Simulation summary

Mg₂Ni₂Ta₂O₉ (space group P3̄c1), ion: Cu, by: interstitial, directions: 1 / HSE06 (on a learned potential's structures, which DFT didn't relax again where its forces were small, with any size correction from that potential's own relaxations, and in HSE06's lattice) / HSE06 migration barrier of interstitial Cu along the lowest-energy path 1.04 eV